With HSE06, we obtain for trigonal TiMgCl₆ [P3̄] a unit cell volume of 633.9 Å³, a number of atoms in the cell of 24 and a volume per atom of 26.41 Å³. With r2SCAN, we obtain for tetragonal Mn₃V₅ [P4/mmm] a unit cell volume of 101.0 Å³, a number of formula units Z of 1 and a volume per atom of 12.63 Å³. With SevenNet-0 (machine-learned potential), we obtain for tetragonal AlPd₃Pt₄ [I4/mmm] a unit cell volume (Z = 2) of 246.7 Å³. With r2SCAN, we obtain for orthorhombic Ru₃Nb₂Ta [Pmma] a unit cell volume (Z = 2) of 189.5 Å³. Calculations on cubic K₄Si₂₃ [Pm3̄n] with PBE yield a unit cell volume of 1108 Å³, a number of formula units Z of 2 and a volume per atom of 20.52 Å³. Calculations on cubic Mn₇O₁₂ [Im3̄] with r²SCAN+U yield a unit cell volume of 380.8 Å³ and a number of atoms in the cell of 38. Calculations on tetragonal VS₂ [I4̄m2] with r²SCAN+rVV10 yield a unit cell volume of 427.7 Å³ and a number of atoms in the cell of 24. With PBE, we obtain for rhombohedral InYN₂ [R3̄m] a unit cell volume (hexagonal axes) of 333.3 Å³ and a number of formula units Z of 6. With PBE, we obtain for cubic BaRa₃ [Pm3̄m] a unit cell volume of 278.2 Å³ and a number of atoms in the cell of 4. Calculations on cubic Zn₂AuHf [F4̄3m] with r2SCAN yield a unit cell volume (16 atoms) of 266.0 Å³ and a volume per atom of 16.63 Å³. Calculations on monoclinic CrMn₂SbS₆ [C2/m] with r²SCAN+rVV10 yield a unit cell volume (40 atoms) of 794.0 Å³ and a volume per atom of 19.85 Å³. Calculations on triclinic HoSbO₄ [P1̄] with r²SCAN+rVV10 yield a unit cell volume (Z = 4) of 293.0 Å³. Calculations on rhombohedral Mo₂Ta₂O₁₁ [R3̄m] with r²SCAN+D4 yield a unit cell volume (hexagonal axes) of 694.8 Å³ and a number of formula units Z of 3. Calculations on tetragonal W₃Al [P4/mmm] with LDA yield a unit cell volume (Z = 1) of 59.95 Å³. Calculations on CSi2N4 [P21/m] with GFN1-xTB (tight binding) yield a unit cell volume of 130.9 Å³, a number of atoms in the cell of 14 and a volume per atom of 9.353 Å³. With PBEsol, we obtain for tetragonal Al₂Cu₂PtCoZr₂ [P4̄m2] a unit cell volume of 119.0 Å³, a number of atoms in the cell of 8 and a volume per atom of 14.87 Å³. With PBEsol, we obtain for TiCu2 [Cmcm] a unit cell volume (12 atoms) of 156.2 Å³ and a volume per atom of 13.01 Å³. With r2SCAN, we obtain for tetragonal As₂O₂Se [I4/mmm] a unit cell volume of 142.4 Å³ and a number of atoms in the cell of 10. With r²SCAN+rVV10, we obtain for HfRu2Te6 [Pnnm] a unit cell volume of 469.4 Å³ and a number of formula units Z of 2. With r²SCAN+D3(BJ), we obtain for monoclinic InCuSeS [Cc] a unit cell volume of 359.2 Å³, a number of atoms in the cell of 16 and a volume per atom of 22.45 Å³. With SCAN, we obtain for B2 AgMg a unit cell volume of 35.03 Å³, a number of formula units Z of 1 and a volume per atom of 17.51 Å³. Calculations on trigonal InSn₂Cu₇Ag₂ [P3m1] with PBE yield a unit cell volume (12 atoms) of 187.7 Å³ and a volume per atom of 15.64 Å³. Calculations on monoclinic PuYNa₂O₄ [P2/m] with r2SCAN yield a unit cell volume of 115.1 Å³, a number of atoms in the cell of 8 and a volume per atom of 14.39 Å³. Calculations on orthorhombic ordered In₀.₂₅Ga₀.₇₅P [Amm2] with SevenNet-0 (machine-learned potential) yield a unit cell volume (16 atoms) of 355.3 Å³. With N12, we obtain for orthorhombic VTiHf₄ [Amm2] a unit cell volume (Z = 2) of 232.6 Å³. Calculations on orthorhombic ZnAu₈Hf₂ [Immm] with r2SCAN yield a unit cell volume of 396.5 Å³ and a number of atoms in the cell of 22. Calculations on cubic NbSnBaKO₆ [F4̄3m] with MACE-MPA-0 (machine-learned potential) yield a unit cell volume of 559.2 Å³ and a number of formula units Z of 4. With r2SCAN, we obtain for Y2Au3Si2 [C2/m] a unit cell volume (Z = 2) of 270.2 Å³ and a volume per atom of 19.30 Å³. With PBEsol, we obtain for cubic Al₄MgLa [F4̄3m] a unit cell volume (24 atoms) of 492.4 Å³. Calculations on orthorhombic GaInZn₄Au₂La₂ [C222] with HSE06 yield a unit cell volume of 422.2 Å³ and a number of formula units Z of 2. Calculations on hexagonal Ga₂Sc [P6/mmm] with r2SCAN yield a unit cell volume of 52.69 Å³ and a number of formula units Z of 1. Calculations on Li2SrGeO4 [P3121] with r2SCAN yield a unit cell volume (Z = 3) of 286.6 Å³.